{"formula": "amorphous O₆₃.₆₄La₁₈.₁₈Si₁₈.₁₈", "case": "Zr substitutional on La, mean over sites, Fermi level at the valence band's top, against ω-Zr and double hcp La", "xc": "r2SCAN", "remark": "the same calculation in HSE06 failed its lab check; a learned potential made the glass", "defect formation enthalpy in charge state +1 [eV]": -1.70, "defect formation enthalpy in charge state 0 [eV]": 2.34, "defect formation enthalpy in charge state -1 [eV]": 6.42}